Computed values

iron iridium germanide (Fe6IrGe) (space group R-3m) by r2SCAN meta-GGA → interband contribution to ε2 at 3 eV 13, interband contribution to ε2 at 5 eV 7.7
Zn3(HPO4)(SeO3)2·H2O (space group P-1), (21-1) surface, ending in O over HO8Se by r2SCAN meta-GGA → E − E_VBM of occupied surface states 0.76 eV, depth of empty surface states below the conduction band minimum 1.83 eV, tensile surface stress τ averaged over in-plane directions 0.4 N/m
lead magnesium oxide (Pb2MgO5) (space group Cmcm), (1 1 0) surface by r2SCAN meta-GGA → surface ionization energy 6.91 eV
CoN2F2 (space group P-3m1) by r2SCAN+rVV10 → ΔEf -1.31 eV per atom
I4/mcm Zr2Ni(211) on Fm-3m KBr(100) by r2SCAN+rVV10 with HSE06 band edges (remark: this method failed a lab check: a barrier's change between two metals on one substrate) → n-type Schottky barrier 0.939 eV, p-type Schottky barrier 4.58 eV
rubidium plutonium bromide (Rb2PuBr6) (space group Fm-3m) by r2SCAN+rVV10 shifted to the HSE06 gap → optical absorption coefficient for vertical transitions at a wavelength of 589 nm 0.00 per μm, photovoltaic efficiency limit of a 0.5 μm film from direct optical transitions 8.6 %
MoSnS2Te2 (space group P-3m1), in the ZrSnS2Te2 lattice by rev-vdW-DF2 → magnetic moment 0.35 μB/atom
Li-Rh-Mg compound LiRh2Mg (space group Fm-3m) by optB86b-vdW → lowest zone-center optical phonon frequency (negative if imaginary) 118.8 cm^-1
Y4Ir3Ag (space group P4/mmm) by r2SCAN meta-GGA → (ρλ)_max (worst transport axis) 21.1 ×10⁻¹⁶ Ω m²
strontium gallium iodide (SrGa2I4) (space group C2/m) by r2SCAN + SOC → spin splitting of the valence band 0.00 meV, valence-band spin-splitting constant 0.00 eV Å, conduction-band spin splitting 0.00 meV, conduction-band spin-splitting constant α 0.00 eV Å
Zr-Fe-Cu compound ZrFe2Cu (space group R-3m) by r2SCAN meta-GGA → volume per atom 14.2 Å3/atom
Y6Ga2Al (space group P-62m), (10-10) surface, 6.7 Å film by DFT-LDA (remark: doubtful: it includes the strain energy of another functional's geometry) → surface formation energy 1.18 J/m2
zirconium platinum aluminum antimonide (Zr2Pt2AlSb) (space group I-42d) by r2SCAN meta-GGA → electron effective mass m* 1.00 m₀
HoBi2O4Br (space group P4/mmm), valence-band holes by HSE06 hybrid DFT → thermoelectric power at 600 K and a carrier density of 1e+18 cm⁻³ 663 μV/K, thermoelectric power at 600 K and a carrier density of 1e+19 cm⁻³ 465 μV/K, thermoelectric power at 600 K and a carrier density of 1e+20 cm⁻³ 273 μV/K, thermoelectric power at 600 K and a carrier density of 1e+21 cm⁻³ 119 μV/K
titanium vanadium carbide (TiV2C) (space group Cmcm) by r2SCAN meta-GGA → elastic stiffness constant C44 115 GPa, elastic stiffness constant C55 160 GPa, elastic stiffness constant C66 83.0 GPa
actinium magnesium tin sulfide (Ac2MgSnS6) (space group P21/c) by r2SCAN meta-GGA → tin electric field gradient (Vzz) 6.14 ×10²¹ V/m², ηQ(Sn) 0.18
thallium calcium protactinium sulfide (Tl3Ca2PaS6) (space group C2/m) by HSE06 hybrid DFT → computed energy band gap 2.55 eV
ordered In0.8Al0.2N(0 1 0) slab (space group Cmc21) by r2SCAN+rVV10 → surface formation energy 1.77 J/m2
Ca-Ir-Ga compound Ca2Ir2Ga3 (space group C2/m) by r2SCAN meta-GGA → elastic stiffness constant C44 87.7 GPa, elastic stiffness constant C55 43.1 GPa, elastic stiffness constant C66 32.4 GPa, elastic stiffness constant C15 -3.4 GPa, elastic stiffness constant C25 15.1 GPa, elastic stiffness constant C35 31.2 GPa
cubic Lu2O3(110) on top of trigonal La2O3(0001) by r2SCAN+rVV10 → interfacial work of separation 1.41 J/m2, d_min (film–substrate) 2.09 Å, interface dipole -0.310 eV
InSiTe3 (space group P-31m) by r2SCAN + SOC (remark: The undoped crystal's own electrons and holes change the coefficient by 10 μV/K or more up to 10¹⁸ per cm³ at 600 K and up to 10¹⁹ at 900 K, and the second set's often at heavier doping and lower temperature too. Those values, of which some even have their sign reversed, hang on the gap, and on giving electrons and holes the same relaxation time. r2SCAN usually makes a gap too narrow. HSE06 gives these bands a gap of 0.81 eV) → electrical conductivity per relaxation time σ/τ of the undoped material at 300 K 3.8e-05 ×10¹⁸ per Ω m s, electrical conductivity per relaxation time σ/τ of the undoped material at 600 K 0.027 ×10¹⁸ per Ω m s, electrical conductivity per relaxation time σ/τ of the undoped material at 900 K 0.34 ×10¹⁸ per Ω m s
niobium chromium carbide (Nb3CrC4) (space group Pm-3m), ε_biax = +2% in the (001) plane by HSE06 hybrid DFT → lowest zone-center optical phonon frequency (negative if imaginary) 187.6 cm^-1
hafnium diphosphide (space group I4/mcm) by r2SCAN meta-GGA → real part of the dielectric constant at a wavelength of 633 nm 14, optical dielectric constant (imaginary part, 633 nm) 9.0
CuAs2O4 (space group P42/mbc) by HSEsol → highest zone-centre mode frequency (LO/TO splitting included) 837 cm^-1
Sn4Ge2S3Te3 (space group Pm), point defect Bi(Te) (next to 6 Sn), 1 of 6 replaced by DFT (PBEsol) → energy of substitution 0.95 eV
Nb8Sn (space group I4/mmm) by r2SCAN meta-GGA → volume per atom 18.5 Å3/atom
Y-Mn-Ga compound YMn3Ga9 (space group C2/m), +3% [001] uniaxial strain by r2SCAN meta-GGA (remark: doubtful) → volume per atom 16.3 Å3/atom
niobium tin telluride (NbSnTe4), 2D form by DFT (PBEsol) → E_vac − EF 5.03 eV
monoclinic gallium(III) oxide, F(O)–O(i) complex by PBE0 (remark: the host may rearrange around F_O–O_i(+1)) → complex binding energy for F(O) (q = +1) + O(i) (q = 0) → (F(O)-O(i)) (q = +1) (isolated defects minus complex) 0.19 eV
barium manganese nitride (BaMn2N2) (space group I4/mmm) by HSE06 hybrid DFT → magnetic moment 0.00 μB/atom
AgGaSeS (space group I212121), valence-band holes by HSE06 + SOC → (S²σ/τ)_max at T = 300 K subject to abs(S) ≥ 100 μV/K 15 ×10¹⁰ W/(m K² s)
Ca-Pt-Pd-Ga compound CaPtPdGa2 (space group P4/nmm), point defect Ga(Ca) (q = 0), simulation box of 30 atoms by r2SCAN meta-GGA → density of electronic states g(E) within roughly 0.4 eV on either side of the Fermi level 0.398 states/eV per atom